Simulation summary

crystal  symmetry  system  functional  result
Ca₃N₇P₃  P2/c, No. 13  for T = 300 K  r2SCAN meta-GGA  median speed (heat carriers along the worst direction) 1.9 km/s; median lifetime (heat carriers along the worst direction) 1.4 ps
RhSbSe₄  C2/m, No. 12  for T = 300 K  r²SCAN+rVV10  median speed (heat carriers along the worst direction) 1.2 km/s; median lifetime (heat carriers along the worst direction) 89 ps
Bi₂BrHoO₄  P4/mmm, No. 123  for T = 600 K  r2SCAN meta-GGA  median speed (heat carriers along the best direction) 2.0 km/s; median lifetime (heat carriers along the best direction) 6.7 ps
Pt₂S₃Tl  P3̄m1, No. 164  for T = 300 K  r2SCAN meta-GGA  median speed (heat carriers along the best direction) 1.3 km/s; median lifetime (heat carriers along the best direction) 13 ps